[DFT (r2SCAN)] Ni3YP2 [C2/m]: mean interband ε2 from 800 to 2500 nm = 34
[DFT (r2SCAN)] Ir3LaSi2 [P6/mmm]: mean interband ε2 from 800 to 2500 nm = 17
[DFT (r2SCAN)] HfCoZn [Cmcm]: mean interband ε2 from 800 to 2500 nm = 27
[DFT (r2SCAN)] ordered ScMg0.5Zn0.5Pt2 [R-3m]: mean interband ε2 from 800 to 2500 nm = 25
[DFT (r2SCAN)] ZnIr5Sc2Si2 [P4/mbm]: mean interband ε2 from 800 to 2500 nm = 39
[DFT (r2SCAN)] Al7Cu5Y [Imm2]: mean interband ε2 from 800 to 2500 nm = 39
[DFT (r2SCAN)] Zn4Au8Sc [I4/mmm]: mean interband ε2 from 800 to 2500 nm = 53
[DFT (r2SCAN)] PdFe2V [P4/mmm]: mean interband ε2 from 800 to 2500 nm = 30
[DFT (r2SCAN)] TiNbSnB [P-6m2]: mean interband ε2 from 800 to 2500 nm = 31
[DFT (r2SCAN)] LiLaSn2 [Cmcm]: mean interband ε2 from 800 to 2500 nm = 29
[DFT (r2SCAN)] MAB phase Mo2AlB2 [Cmmm]: mean interband ε2 from 800 to 2500 nm = 15
[r2SCAN+rVV10] La5GeBi4 [I4/m]: mean interband ε2 from 800 to 2500 nm = 12
[DFT (r2SCAN)] Ga4Ru5Ge [P4/mmm]: mean interband ε2 from 800 to 2500 nm = 7.8
[DFT (r2SCAN)] IrNb2Ti3 [Cmmm]: mean interband ε2 from 800 to 2500 nm = 50
[DFT (r2SCAN)] ZnIr4Ca2P3 [P-4m2]: mean interband ε2 from 800 to 2500 nm = 31
[r2SCAN+rVV10] GeNb2Se6 [C2/m]: mean interband ε2 from 800 to 2500 nm = 9.5